{"formula": "NaLiSe", "sg": "F4̄3m", "xc": "PET-OMAD-S (machine-learned potential)", "volume of the conventional unit cell (12 atoms) [Å³]": 266.1, "volume per atom [Å³]": 22.17}
{"formula": "Ga₄Ge₃O₁₂", "sg": "C2/m", "xc": "r²SCAN", "volume of the unit cell (38 atoms) [Å³]": 388.4}
{"formula": "RuNiCuAl₃", "sg": "Amm2", "xc": "HSEsol", "cell volume V (Z = 2) [Å³]": 153.8}
{"formula": "rock-salt LaP", "xc": "WC", "cell volume V [Å³]": 214.3, "number of atoms in the cell": 8}
{"formula": "SnGeO₄", "sg": "Imm2", "xc": "MACE-MPA-0 (machine-learned potential)", "volume of the unit cell [Å³]": 535.2, "number of formula units Z": 8, "volume per atom [Å³]": 11.15}
{"formula": "ordered In₀.₅Ga₀.₅As", "sg": "Cm", "xc": "PET-OMat-S+D3(BJ) (machine-learned potential)", "unit cell volume (24 atoms) [Å³]": 615.9}
{"formula": "TlLaMgTeO₆", "sg": "P4/nmm", "xc": "r2SCAN+rVV10", "unit cell volume (20 atoms) [Å³]": 254.2}
{"formula": "K₄Co₂W₂N₇", "sg": "P1̄", "xc": "r²SCAN", "unit cell volume (Z = 2) [Å³]": 532.2}
{"formula": "CaCu5", "sg": "P6/mmm", "xc": "PBE+D3(BJ)", "cell volume [Å³]": 86.18, "number of atoms in the cell": 6}
{"formula": "AgSnAs", "sg": "C2", "xc": "PET-OMat-S (machine-learned potential)", "unit-cell volume (12 atoms) [Å³]": 317.6}
{"formula": "K2Be2TeS4", "sg": "C2/m", "xc": "r2SCAN+rVV10", "cell volume (Z = 2) [Å³]": 418.7, "volume per atom [Å³]": 23.26}
{"formula": "Co₄FeVS₈", "sg": "R3m", "xc": "PET-OMat-S (machine-learned potential)", "volume of the conventional unit cell (hexagonal axes) [Å³]": 621.8, "number of atoms in the cell": 42}